Formula; Theory; Cell volume (Z = 4) [Å³]
MnP-type palladium monogermanide; r²SCAN+rVV10; 127.6